r2SCAN gives Sn3O13P3 (P2_1/m, No. 11) an energy above hull (E_hull) of 120 meV atom⁻¹, an energy of cohesion of 5.02 eV atom⁻¹, a density of states at the Fermi level of 0.08 per eV per atom, a Sommerfeld parameter γ from the bare DOS at EF of 3.6 mJ/(mol K²), a density ρ of 4.02 g/cm^3 and a ΔHf (incl. SOC) of -2.025 eV atom⁻¹.